intermetallic Ba$_2$PdCu [R3m, No. 160]
functional: r2SCAN+rVV10
calculated layer band gap: 0.00 eV

MnS$_2$ (manganese sulfide) [R$\bar{3}$m, No. 166]
functional: HSE06 hybrid DFT
calculated layer band gap: 0.72 eV

LiMnCl$_4$ (lithium manganese chloride) [P$\bar{1}$, No. 2]
functional: HSE06 hybrid DFT
calculated layer band gap: 2.55 eV

CuMoTeO$_6$ [P2$_1$2$_1$2, No. 18]
functional: r2SCAN+rVV10
calculated layer band gap: 1.04 eV
calculated layer least direct gap within one spin: 1.10 eV
calculated layer band gap with spin-orbit coupling: 1.03 eV

CaCeBr6 [C2/m]
functional: HSE06 hybrid DFT
calculated layer band gap: 2.36 eV

AgAuBr$_2$Cl$_2$ [C2/c, No. 15]
functional: r2SCAN+rVV10
calculated layer band gap: 0.95 eV
calculated layer band gap with spin-orbit coupling: 0.96 eV

ZnGeF4 [C2/c]
functional: HSE06 hybrid DFT
calculated layer band gap: 5.12 eV

AgSnH$_2$F$_8$ [P$\bar{1}$, No. 2]
functional: r2SCAN+rVV10
calculated layer band gap: 1.45 eV
calculated layer least direct gap: 1.48 eV
calculated layer band gap with spin-orbit coupling: 1.43 eV